{"compound": "HfTi4Rh", "space_group": "C2/m, no. 12", "method": "r2SCAN meta-GGA", "calculated band gap E_g [eV]": 0.00}
{"compound": "BaCa3MgTe5", "space_group": "Cm, no. 8", "method": "GGA-PBEsol", "frequency of the lowest Γ-point optical mode (negative values denote imaginary frequencies) [cm⁻¹]": 47.23, "average electronic part of the relative permittivity": 7.200, "directionally averaged long-wavelength refractive index": 2.683}
{"compound": "CoGaGe", "space_group": "P4/nmm", "method": "r2SCAN meta-GGA", "average atomic basin volume of cobalt from Bader analysis [Å3]": 11.8, "average atomic basin volume of gallium from Bader analysis [Å3]": 13.9, "average atomic basin volume of germanium from Bader analysis [Å3]": 16.9}
{"compound": "CaLaCuTe3", "space_group": "P21/m, no. 11", "system": "(0 0 1) facet, 9.6-Å-thick slab", "method": "HSE06 hybrid DFT", "surface ionization potential (IP) [eV]": 5.15}
{"compound": "YSc2Te4", "space_group": "C2/m", "method": "r2SCAN+rVV10", "ρ × λ (worst axis) [×10⁻¹⁶ Ω m²]": 93.3}
{"compound": "Sr4BiSbO", "space_group": "I4mm", "method": "r2SCAN meta-GGA", "remark": "signs depend on the cell's orientation", "SHG coefficient d33 [pm/V]": 9.76, "SHG coefficient d31 [pm/V]": -7.72}
{"compound": "ScAu2In", "space_group": "P4/mmm, no. 123", "method": "r2SCAN meta-GGA", "real part of the dielectric constant at a wavelength of 633 nm": -7.1, "ε″(633 nm)": 14}
{"compound": "ScGa6", "space_group": "P4/nbm, no. 125", "method": "r2SCAN meta-GGA", "atomic volume [Å^3/atom]": 18.0}